First-principles data

## AlAu₃ (P6̄m2)
WC results
volume: 16.9 Å³ per atom

## Bi₂O₂S (Pnnm), p-type carriers
r²SCAN with spin–orbit coupling results
remark: The undoped crystal's own electrons and holes change the coefficient by 10 μV/K or more up to 10¹⁸ per cm³ at 900 K, and the second set's often at heavier doping and lower temperature too. Those values hang on the gap, and on giving electrons and holes the same relaxation time. r2SCAN usually makes a gap too narrow. HSE06 gives these bands a gap of 1.25 eV
Seebeck coefficient at 600 K (doping 1e+18 per cm³): 739 μV/K
Seebeck coefficient at 600 K (doping 1e+19 per cm³): 542 μV/K
Seebeck coefficient at 600 K (doping 1e+20 per cm³): 349 μV/K
Seebeck coefficient at 600 K (doping 1e+21 per cm³): 192 μV/K

## IrTaGe (F4̄3m), (1 1 0) surface plane, film thickness 8.4 Å
GGA-PBEsol results
work function: 4.53 eV

## ZnDy₂S₄ (Pnma), Zn vacancy, at the chemical potential limit most favorable to the defect
r²SCAN with HSE06 band edges results
formation energy with Fermi level at valence band top (charge -2): 4.03 eV